Computed values

[a dielectric-dependent hybrid+SOC] PbTiO3/KTa0.5Sb0.5O3 heterojunction grown on PbTiO3(001): VBO (first layer − the second layer) = 1.595 eV, computed E_g(first layer) = 2.467 eV, computed E_g(second layer) = 5.308 eV
[PBE0] hexagonal lanthanum oxide, defect pair of Y at the La position and Y at the La position: (0/1+) charge transition level above the VBM = 0.95 eV
[HSE06] Co2Ni8Zn (C2/m), (100) facet, 18.2 Å slab (remark: doubtful: it includes the strain energy of another functional's geometry): surface energy γ = 1.67 J/m²
[HSE06+SOC] Ge2Sb2Se5 (P-3m1), p-type transport: thermoelectric power (TEP) at 600 K with doping of 1e+20 per cubic centimetre = 55 μV K⁻¹, thermoelectric power (TEP) at 600 K with doping of 1e+21 per cubic centimetre = 22 μV K⁻¹
[r²SCAN] PbZn(SO4)2 (R-3): minimum S–O interatomic distance = 1.48 Å, minimum Zn–O interatomic distance = 2.09 Å, minimum Pb–O interatomic distance = 2.80 Å
[HSE06] K2NaNbSe4 (I-42m), (100) facet, 15.9 Å slab (remark: doubtful: the cells may differ in a second way, such as a distortion that only some of them made, so their differences needn't come from the stated change): surface energy γ = 0.14 J/m²
[r2SCAN+rVV10] Sr8ON3 (P6_3mc): magnetic moment = 0.10 μB/atom
[r2SCAN+SOC] C4H14F5InN2 (Ibam), holes (remark: The holes are so heavy that they may hop rather than move in bands, which the calculation assumes): thermoelectric power (TEP) at 600 K with doping of 1e+18 per cubic centimetre = 837 μV K⁻¹, thermoelectric power (TEP) at 600 K with doping of 1e+19 per cubic centimetre = 639 μV K⁻¹, thermoelectric power (TEP) at 600 K with doping of 1e+20 per cubic centimetre = 440 μV K⁻¹, thermoelectric power (TEP) at 600 K with doping of 1e+21 per cubic centimetre = 241 μV K⁻¹
[r2SCAN+rVV10] pyrite-type CdSe2: phonon cut-off frequency ν_max = 272 cm⁻¹, mean phonon frequency = 124 cm⁻¹, Debye temperature θ_D from the average phonon frequency = 238 K, largest phonon band gap = 102 cm⁻¹, vibrational energy at 0 K = 23.1 meV/atom, constant-volume specific heat capacity at 298 K = 0.267 J/(g K)
[r2SCAN+U] La4Cu3MoO12 (P2_1/m): electron occupation of the 5d subshell per lanthanum atom = 1.1, VBM-referenced center of mass of the occupied La 5d partial DOS = -2.61 eV, electron occupation of the 4f subshell per lanthanum atom = 0.2, VBM-referenced center of mass of the occupied La 4f partial DOS = -1.41 eV, electron occupation of the 3d subshell per copper atom = 9.2, VBM-referenced center of mass of the occupied Cu 3d partial DOS = -3.30 eV
[HSE06] cesium hydrosulfide (I4/m): computed smallest valence-to-conduction band gap at the same k-point = 4.616 eV
[r²SCAN] Ni2H (P-3m1): shear modulus μ = 82.2 GPa, Young's modulus = 218 GPa, ν = 0.33, mass per unit volume = 8.53 g/cc, bulk modulus under hydrostatic loading = 212 GPa, universal elastic anisotropy (A_U) = 0.24
[r2SCAN with HSE06 band edges] ordered Cd0.5Zn0.5S (Pna2_1), S-on-Cd antisite defect: ZPL energy for hole capture by the -1 charge state = 1.74 eV, Franck-Condon shift d_FC for capture of a hole by a center of charge -1 = 0.69 eV, average phonon energy ⟨ħω⟩ for hole trapping at a defect of charge -1 = 20 meV, S (Huang–Rhys, lower bound) for h⁺ capture at q = -1 = 35.2, classical NMP hole-capture barrier (initial charge state -1) = 0.40 eV, PL peak position for radiative hole capture by the -1 charge state = 1.05 eV
[r2SCAN+rVV10 with HSE06 band edges] 1T-platinum disulfide (P-3m1), Eu at the Pt position: ZPL energy for electron capture by the 0 charge state = 0.68 eV, relaxation energy E_rel (electron capture, initial charge 0) = 0.02 eV, free-to-bound emission peak (radiative electron capture, initial q = 0) = 0.66 eV, luminescence band width at 300 K for capture of an electron by the defect with charge 0 = 0.08 eV
[r²SCAN] Y5Au4Al (P4/mmm): Im ε_inter at ħω = 0.5 eV = 84, Im ε_inter at ħω = 0.75 eV = 58, Im ε_inter at ħω = 1 eV = 27, Im ε_inter at ħω = 1.25 eV = 16, Im ε_inter at ħω = 1.5 eV = 15, Im ε_inter at ħω = 2 eV = 12
[r2SCAN+SOC] VNi6Ge (P4/mmm): V orbital moment for magnetization along the c axis = -0.005 μB, orbital moment of V for a-axis magnetisation = -0.003 μB
[r2SCAN+rVV10 with HSE06 band edges] YPt2(110) on AlN(11-20) (remark: this method failed a lab check: a barrier's change between two metals on one substrate): n-SBH = 2.86 eV, p-SBH = 2.78 eV
[r²SCAN] FeNi15Zn4 (P4/mmm): magnetic moment = 0.54 μB/atom
[PBEsol] SrMg2As2 (I4/mmm): min. optical phonon freq. at Γ (imag. as negative) = 55.15 cm⁻¹
[r2SCAN with HSE06 band edges] CuPN2 (I-42d), Ca on Cu's site, in equilibrium with the phases into which the crystal would decompose: defect formation energy ΔH_D,q (q = +1, E_F = E_V) = 1.43 eV, defect formation energy ΔH_D,q (q = 0, E_F = E_V) = 4.66 eV, defect formation energy ΔH_D,q (q = -1, E_F = E_V) = 8.48 eV
[r2SCAN+rVV10] cubic CsPbBr3(100) on a Ba2NF(10-14) substrate: W_sep = 0.96 J/m², minimum atom–atom distance between film and substrate = 2.15 Å, interfacial dipole = 1.98 eV
[r2SCAN+U] PbNi(SeO3)2 (Cmc2_1): average on-site force constant of Pb = 76 N/m, average on-site force constant of Ni = 175 N/m, average on-site force constant of Se = 535 N/m, average on-site force constant of O = 214 N/m
[r2SCAN+rVV10] HgGeAsBr (P3m1): formation energy from the elements = -0.22 eV atom⁻¹
[v2-sregTM] VPt3 (Pm-3m) (remark: doubtful): mean Fermi speed = 2.739 10⁵ m/s